SCAN+rVV10 run on zinc-blende BeSe (space group F-43m) finished: conventional cell volume (Z = 4) = 136.3 Å³
DFT (PBEsol) run on Au2 Se4 Si1 Zn1 (space group Pmn2_1, orthorhombic) finished: unit cell volume (16 atoms) = 371.4 Å³
r2SCAN+rVV10 run on Cs2HfI4Cl2 (space group C2/m) finished: volume of the conventional unit cell = 709.7 Å³, number of formula units Z = 2, volume per atom = 39.43 Å³
PET-OMAD-S+D3(BJ) (machine-learned potential) run on Al2 Mg2 Se3 Te2 (space group P-3m1, trigonal) finished: conventional cell volume (Z = 1) = 220.0 Å³, volume per atom = 24.44 Å³